Calculated properties

compound, symmetry, system, method, WF [eV]
YGe, Pnma, "(100) surface, 11.8 Å film", r²SCAN, 2.35
Al₁₁Mn₄, P1̄, (001) surface, r²SCAN, 4.32
NiGdGe₃, Cmmm, "(001) surface, top layer GdGe, then NiGe₂", r²SCAN, 3.64
AlCo₂, P3̄m1, (0001) surface, r²SCAN, 4.17
PdRh, -, "(0001) surface slab, thickness ≈ 9 Å, indexed as {0001} in the underlying hexagonal cell", r²SCAN, 5.09
antiperovskite RhFe₃N, -, "(110) surface, top layer half a layer of Fe, then FeRhN", r²SCAN, 3.89
NiCo₃Mn₄, I4/mmm, "(100) surface, d_slab = 10.0 Å", GGA-PBEsol, 4.80
Cr₂LaSi₂C, P4/mmm, "(100) surface, top layer LaCrC, then CrSi₂", r²SCAN, 2.99
Ca3Bi2Sc3S4, P-3m1, (01-13) surface, r²SCAN, 2.84
PtRu₆Ta₅, Immm, "(001) surface, d_slab = 12.7 Å", HSE, 4.71
B2 PdSc, -, (211) surface, r²SCAN, 3.35
orthorhombic nickel germanide, -, "(011) surface, nonmagnetic calculation", r²SCAN, 4.74
AgBa₅, P4/mmm, "(101) surface, d_slab = 8.1 Å", GGA-PBEsol, 2.40
Pt₂Pd, I4/mmm, "(101) surface, top layer Pt, then Pt", r²SCAN, 5.26
Zn₄Rh₅Mg, P4/mmm, "(110) surface, d_slab = 4.2 Å", GGA-PBEsol, 4.65
Al₈NiHf₂, P4/mmm, "(001) surface, top layer 2 Al, then Ni", r²SCAN, 3.68
β-molybdenum digermanide, I4/mmm, "(100) surface, d_slab = 9.9 Å", GGA-PBEsol, 4.69
A15 Nb₃Te, -, (211) surface, r²SCAN, 3.72
Sc₃BC₃, P4/mmm, "(110) surface, d_slab = 9.3 Å", GGA-PBEsol, 3.85
V₆CSb₂Te₂, R3̄m, (101̄1) surface, GGA-PBEsol, 3.89
MgNiAl3, P4/mmm, "(110) surface, no spin", r²SCAN, 4.13
YbSb₂S₄, Pnma, "(100) surface, top layer S, then YbS and Sb", r²SCAN, 5.39
PdAuCuSn2, -, "(11-20) film, about 9 Å thick (on the ordered crystal's own axes), with Sb for the outermost Sn", r²SCAN, 4.59
Co4Pt, I4/m, (101) surface, r²SCAN, 4.31